| Crystal | Symmetry | Case | Theory | Gd IS (vs. SmPd3 source) [mm/s] | Mössbauer quadrupole coupling of gadolinium [mm/s] | Principal component of the electric field gradient at the gadolinium site [×10²¹ V/m²] | Asymmetry parameter η of the Gd EFG tensor |
|---|---|---|---|---|---|---|---|
| CuGd2RbS4 | Cmcm | 155Gd Mössbauer spectrum | DFT-r2SCAN | 0.55 | 1.07 | 2.43 | 0.02 |